First-principles data

Zn₃Si (No. 65); DFT-LDA; unit cell volume: 112.1 Å³; number of formula units Z: 2
gallium monophosphide (GaP) (No. 194); GGA-PBEsol; unit cell volume: 66.55 Å³; number of formula units Z: 2
YCrPd₆ (No. 123); GGA-PBEsol (remark: not the ground state); conventional cell volume: 123.5 Å³; number of atoms in the cell: 8
Pr₂TlSb₄ (No. 115); r2SCAN+rVV10; conventional cell volume (Z = 1): 216.4 Å³
BaSrTiS₄ (No. 107); SevenNet-l3i5 (machine-learned potential); volume of the conventional unit cell: 350.4 Å³; number of atoms in the cell: 14; volume per atom: 25.03 Å³
Ba3HfTi2O9 (Pmm2); r²SCAN; volume of the unit cell: 202.6 Å³; number of formula units Z: 1; volume per atom: 13.51 Å³
K₂ZnSe₂ (No. 71); HSE; unit cell volume: 287.9 Å³; number of atoms in the cell: 10
AuAlO₂ (No. 123); rVV10; conventional cell volume (4 atoms): 52.83 Å³; volume per atom: 13.21 Å³
Ca₅SSe₄ (No. 71); r²SCAN; unit cell volume: 510.4 Å³; number of formula units Z: 2
ordered Zn₀.₇₅Cd₀.₂₅O (No. 221); r²SCAN; unit cell volume (8 atoms): 85.64 Å³
Li₂MgCl₂Br₂ (No. 65); DFT-LDA; unit cell volume (Z = 2): 275.3 Å³; volume per atom: 19.67 Å³
C15 ScIr₂; SCAN; unit cell volume (24 atoms): 389.3 Å³; volume per atom: 16.22 Å³
Tc₂Al₅ (No. 12); r²SCAN; unit cell volume: 199.1 Å³; number of formula units Z: 2
Mg₄MnO₅ (No. 139); GGA-PBEsol; cell volume (Z = 2): 191.9 Å³
dilithium peroxide (LiO) (No. 12); PBEsol+D3; unit cell volume (8 atoms): 71.06 Å³; volume per atom: 8.882 Å³
MnZnSi (No. 139); HSE (remark: doubtful); cell volume V: 191.8 Å³; number of atoms in the cell: 12
NaAgH₂O₂ (No. 6); GGA-PBE; volume of the conventional unit cell (6 atoms): 69.12 Å³; volume per atom: 11.52 Å³
AuGaS2 (Ibam); PET-OMat-S+D3(BJ) (machine-learned potential); unit-cell volume: 339.6 Å³; number of formula units Z: 4
Ru₄Rh (No. 164); MACE-MPA-0 (machine-learned potential); volume of the conventional unit cell (10 atoms): 139.1 Å³; volume per atom: 13.91 Å³
Pt₃Sn₂ (No. 62); PET-OMat-S (machine-learned potential); unit-cell volume (20 atoms): 383.7 Å³; volume per atom: 19.19 Å³
ZrNbTiN₃ (No. 182); MACE-MPA-0 (machine-learned potential); unit cell volume: 133.9 Å³; number of formula units Z: 2
RbCdIrCl₆ (No. 149); r2SCAN+rVV10; cell volume: 260.6 Å³; number of formula units Z: 1
LaBi₂ (No. 64); PW91; unit cell volume (24 atoms): 812.3 Å³
D019 Fe₃Ga (No. 194); GGA-PBEsol; cell volume: 92.42 Å³; number of formula units Z: 2
BiF₂Cl (No. 63); GGA-PBEsol; conventional cell volume: 271.8 Å³; number of atoms in the cell: 16
LaHfPt₂Ge₂ (No. 164); MS-B86bl; cell volume: 118.8 Å³; number of atoms in the cell: 6
HfNbCSn (No. 187); PET-MAD-S 1.6 (machine-learned potential); unit-cell volume (8 atoms): 132.7 Å³
ordered Cd₀.₈Hg₀.₂S (No. 119); r²SCAN; cell volume V: 510.3 Å³; number of atoms in the cell: 20; volume per atom: 25.52 Å³
Ti₃C₂Si MAX phase; GGA-PBEsol; unit-cell volume (Z = 2): 141.5 Å³
MgHg₄SeTe₄ (No. 44); SCAN+rVV10; unit cell volume: 647.4 Å³; number of formula units Z: 2
In₂GaAlTe₄ (No. 121); HSE; unit cell volume: 493.7 Å³; number of formula units Z: 2
PdSiAs (No. 216); MACE-MPA-0 (machine-learned potential); unit cell volume: 214.4 Å³; number of atoms in the cell: 12